Computed values

Ca4YIn5 in P4/mmm was studied in r2SCAN meta-GGA, where its energy above the ground-state hull equals 7 meV/atom, its cohesive energy Ec equals 3.03 eV per atom, its DOS at the Fermi level equals 0.43 per eV per atom, its γ_bare equals 10.2 mJ/(mol K²) and its calculated density equals 4.90 g cm⁻³.
ordered Ta0.2Nb0.8Mn in P4/mmm was studied in r2SCAN meta-GGA, where its cohesive energy Ec equals 4.99 eV per atom, its DOS at the Fermi level equals 0.29 per eV per atom, its γ_bare equals 1.36 mJ/(mol K²), its calculated density equals 9.68 g cm⁻³ and its formation energy with SOC equals -0.014 eV per atom.
Within PET-MAD, harmonic, on a structure that the potential relaxed and DFT didn't, Au5SbS4 in P-1 is found to have an ω_upper/ω_lower of the lowest phonon gap (MLIP, 1 if none) of 2.02, a zero-point vibrational energy (ZPVE) from a machine-learning interatomic potential of 29.8 meV/atom and a S_vib (298 K, MLIP) of 416 J/(mol K).
FeGaAl in I4mm was studied in PBEsol+DMFT, where its Sommerfeld coefficient equals 1.350 mJ/(mol K²).
Within r2SCAN meta-GGA, NbRuPt in Cmcm is found to have an energy above the ground-state hull of 108 meV/atom, a cohesive energy Ec of 6.60 eV per atom, a DOS at the Fermi level of 0.89 per eV per atom, a γ_bare of 6.27 mJ/(mol K²), a calculated density of 13.89 g cm⁻³ and a formation energy with SOC of -0.457 eV per atom.
Zr6CuBi2 in P-62m was studied in r2SCAN meta-GGA, where its isochoric heat capacity CV at T = 50 K equals 77.4 J/(mol K), its isochoric heat capacity CV at T = 100 K equals 160.2 J/(mol K), its isochoric heat capacity CV at T = 200 K equals 205.2 J/(mol K), its isochoric heat capacity CV at T = 298 K equals 215.1 J/(mol K), its isochoric heat capacity CV at T = 600 K equals 222.3 J/(mol K) and its isochoric heat capacity CV at T = 1000 K equals 223.2 J/(mol K).
Within r2SCAN+rVV10, MgInGaTe4 in I-4 is found to have an isochoric heat capacity CV at T = 50 K of 78.4 J/(mol K), an isochoric heat capacity CV at T = 100 K of 128.1 J/(mol K), an isochoric heat capacity CV at T = 200 K of 159.6 J/(mol K), an isochoric heat capacity CV at T = 298 K of 167.3 J/(mol K), an isochoric heat capacity CV at T = 600 K of 172.9 J/(mol K) and an isochoric heat capacity CV at T = 1000 K of 173.6 J/(mol K).
Within r2SCAN meta-GGA, Ni6PdCu5 in Immm is found to have an energy above the ground-state hull of 104 meV/atom, a cohesive energy Ec of 4.22 eV per atom, a DOS at the Fermi level of 0.98 per eV per atom, a γ_bare of 27.6 mJ/(mol K²) and a calculated density of 9.55 g cm⁻³.
Sc2HfZrP4 in P2/m was studied in r2SCAN meta-GGA, where its energy above the ground-state hull equals 11 meV/atom, its cohesive energy Ec equals 5.81 eV per atom, its DOS at the Fermi level equals 0.37 per eV per atom, its γ_bare equals 6.88 mJ/(mol K²), its calculated density equals 5.45 g cm⁻³ and its formation energy with SOC equals -1.602 eV per atom.
Within r2SCAN meta-GGA, YZr2F11 in Ibam is found to have an isochoric heat capacity CV at T = 50 K of 56 J/(mol K), an isochoric heat capacity CV at T = 100 K of 143 J/(mol K), an isochoric heat capacity CV at T = 200 K of 248 J/(mol K), an isochoric heat capacity CV at T = 298 K of 293 J/(mol K), an isochoric heat capacity CV at T = 600 K of 333 J/(mol K) and an isochoric heat capacity CV at T = 1000 K of 343 J/(mol K).
Within r2SCAN meta-GGA, V6MoFe5 in Immm is found to have an energy above the ground-state hull of 56 meV/atom, a cohesive energy Ec of 4.81 eV per atom, a DOS at the Fermi level of 0.77 per eV per atom, a γ_bare of 21.7 mJ/(mol K²) and a calculated density of 7.26 g cm⁻³.
Within PBEsol+DMFT at 600 K with a fixed double counting, Fe3CoAl6 in P4/mmm (double counting: fixed, bands: pbesol, kelvin: 600) is found to have a magnetic-ion character at the poorer band edge in DMFT, set to 0 if gapless or if a wide band determines the gap of 0.00 % and an electronic heat capacity coefficient by DMFT of 42 mJ/(mol K²).